Simulation summary

compound, symmetry, theory, unit cell volume [Å³], number of atoms in the cell
Sr2Ta2O7, Cmcm, r2SCAN, 616.4, 44